monoclinic Nb2PdSe6 [No. 12]; r2SCAN+rVV10; Pd 4d partial density of states at the Fermi level per eV per Pd atom 0.068; Nb 4d partial density of states at the Fermi level per eV per Nb atom 0.46; Se 4p partial density of states at the Fermi level per eV per Se atom 0.064
tetragonal TaNb2W [No. 123]; r²SCAN; Ta 5d partial density of states at the Fermi level per eV per Ta atom 1.14; Nb 4d partial density of states at the Fermi level per eV per Nb atom 0.92; W 5d partial density of states at the Fermi level per eV per W atom 0.74
SrEuTe2 [R-3m]; r2SCAN+rVV10; Sr 4d partial density of states at the Fermi level per eV per Sr atom 0.005; Eu 5d partial density of states at the Fermi level per eV per Eu atom 0.005; Eu 4f partial density of states at the Fermi level per eV per Eu atom 0.38; Te 5s partial density of states at the Fermi level per eV per Te atom 0.00; Te 5p partial density of states at the Fermi level per eV per Te atom 0.004
trigonal MgZr2Cu3 [No. 164]; r²SCAN; Zr 4d partial density of states at the Fermi level per eV per Zr atom 0.97; Cu 3d partial density of states at the Fermi level per eV per Cu atom 0.11
SrCa4Zn2 [P21/m]; r²SCAN; Sr 4d partial density of states at the Fermi level per eV per Sr atom 0.73; Ca 3d partial density of states at the Fermi level per eV per Ca atom 0.63; Zn 3d partial density of states at the Fermi level per eV per Zn atom 0.004
tetragonal MnCu12Ga3 [No. 123]; r²SCAN; Mn 3d partial density of states at the Fermi level per eV per Mn atom 0.38; Cu 3d partial density of states at the Fermi level per eV per Cu atom 0.093; Ga 4s partial density of states at the Fermi level per eV per Ga atom 0.068; Ga 4p partial density of states at the Fermi level per eV per Ga atom 0.45
trigonal Cs3Pb2Cl9 [No. 164]; r2SCAN+rVV10; Pb 6s partial density of states at the Fermi level per eV per Pb atom 0.089; Pb 6p partial density of states at the Fermi level per eV per Pb atom 0.010; Cl 3p partial density of states at the Fermi level per eV per Cl atom 0.046
hexagonal Zr2RuGa3 [No. 194]; r²SCAN; Zr 4d partial density of states at the Fermi level per eV per Zr atom 0.97; Ru 4d partial density of states at the Fermi level per eV per Ru atom 0.75; Ga 4s partial density of states at the Fermi level per eV per Ga atom 0.015; Ga 4p partial density of states at the Fermi level per eV per Ga atom 0.097
HfAg9 [C2/m]; r²SCAN; Hf 5d partial density of states at the Fermi level per eV per Hf atom 1.37; Ag 4d partial density of states at the Fermi level per eV per Ag atom 0.051
TlAuSnTe2 [P2/c]; r2SCAN+rVV10; Tl 6s partial density of states at the Fermi level per eV per Tl atom 0.030; Tl 6p partial density of states at the Fermi level per eV per Tl atom 0.026; Au 5d partial density of states at the Fermi level per eV per Au atom 0.023; Sn 5s partial density of states at the Fermi level per eV per Sn atom 0.052; Sn 5p partial density of states at the Fermi level per eV per Sn atom 0.049; Te 5s partial density of states at the Fermi level per eV per Te atom 0.003
CaLaRhPt [Amm2]; r²SCAN; Ca 3d partial density of states at the Fermi level per eV per Ca atom 0.084; La 5d partial density of states at the Fermi level per eV per La atom 0.16; La 4f partial density of states at the Fermi level per eV per La atom 0.021; Rh 4d partial density of states at the Fermi level per eV per Rh atom 0.13; Pt 5d partial density of states at the Fermi level per eV per Pt atom 0.062
tetragonal Ca2Rh5B2Bi [No. 127]; r²SCAN; Ca 3d partial density of states at the Fermi level per eV per Ca atom 0.10; Rh 4d partial density of states at the Fermi level per eV per Rh atom 0.56; B 2p partial density of states at the Fermi level per eV per B atom 0.16; Bi 6s partial density of states at the Fermi level per eV per Bi atom 0.11; Bi 6p partial density of states at the Fermi level per eV per Bi atom 0.34
monoclinic La4RuTe3 [No. 13]; r2SCAN+rVV10; La 5d partial density of states at the Fermi level per eV per La atom 0.38; La 4f partial density of states at the Fermi level per eV per La atom 0.034; Ru 4d partial density of states at the Fermi level per eV per Ru atom 0.085; Te 5s partial density of states at the Fermi level per eV per Te atom 0.002; Te 5p partial density of states at the Fermi level per eV per Te atom 0.040
tetragonal Mg2ZrCo [No. 99]; r²SCAN; Zr 4d partial density of states at the Fermi level per eV per Zr atom 0.83; Co 3d partial density of states at the Fermi level per eV per Co atom 0.30
tetragonal Hf4SnGe [No. 124]; r²SCAN; Hf 5d partial density of states at the Fermi level per eV per Hf atom 0.46; Sn 5s partial density of states at the Fermi level per eV per Sn atom 0.011; Sn 5p partial density of states at the Fermi level per eV per Sn atom 0.088; Ge 4s partial density of states at the Fermi level per eV per Ge atom 0.006; Ge 4p partial density of states at the Fermi level per eV per Ge atom 0.076
ScPd2Al [P63/mmc]; r²SCAN; Sc 3d partial density of states at the Fermi level per eV per Sc atom 0.96; Pd 4d partial density of states at the Fermi level per eV per Pd atom 0.16; Al 3p partial density of states at the Fermi level per eV per Al atom 0.93
Hf2MnPt9 [P4/mmm]; r²SCAN; Hf 5d partial density of states at the Fermi level per eV per Hf atom 0.18; Mn 3d partial density of states at the Fermi level per eV per Mn atom 0.19; Pt 5d partial density of states at the Fermi level per eV per Pt atom 0.58
orthorhombic PtCu5Ga2 [No. 55]; r²SCAN; Pt 5d partial density of states at the Fermi level per eV per Pt atom 0.31; Cu 3d partial density of states at the Fermi level per eV per Cu atom 0.11; Ga 4s partial density of states at the Fermi level per eV per Ga atom 0.064; Ga 4p partial density of states at the Fermi level per eV per Ga atom 0.48
monoclinic MgAg4Al3 [No. 12]; r²SCAN; Ag 4d partial density of states at the Fermi level per eV per Ag atom 0.033; Al 3p partial density of states at the Fermi level per eV per Al atom 0.24
monoclinic ScPd3Si2 [No. 12]; r²SCAN; Sc 3d partial density of states at the Fermi level per eV per Sc atom 0.87; Pd 4d partial density of states at the Fermi level per eV per Pd atom 0.30; Si 3p partial density of states at the Fermi level per eV per Si atom 0.49
monoclinic Ge5Se6 [No. 12]; r²SCAN; Ge 4s partial density of states at the Fermi level per eV per Ge atom 0.21; Ge 4p partial density of states at the Fermi level per eV per Ge atom 0.097; Se 4p partial density of states at the Fermi level per eV per Se atom 0.42
tetragonal Zr2VAl [No. 123]; r²SCAN; Zr 4d partial density of states at the Fermi level per eV per Zr atom 0.67; V 3d partial density of states at the Fermi level per eV per V atom 0.60; Al 3p partial density of states at the Fermi level per eV per Al atom 0.22
hexagonal DyRhSn [No. 189]; r²SCAN; Dy 5d partial density of states at the Fermi level per eV per Dy atom 0.56; Rh 4d partial density of states at the Fermi level per eV per Rh atom 0.49; Sn 5s partial density of states at the Fermi level per eV per Sn atom 0.014; Sn 5p partial density of states at the Fermi level per eV per Sn atom 0.57
trigonal Hf2CoCuSn2 [No. 156]; r²SCAN; Hf 5d partial density of states at the Fermi level per eV per Hf atom 0.14; Co 3d partial density of states at the Fermi level per eV per Co atom 0.28; Cu 3d partial density of states at the Fermi level per eV per Cu atom 0.013; Sn 5s partial density of states at the Fermi level per eV per Sn atom 0.002; Sn 5p partial density of states at the Fermi level per eV per Sn atom 0.034